compound	case	method	calculated energy gap [eV]
enargite-type Cu3PS4	+2.25% shear, axes [100] and [001]	PBE0	2.91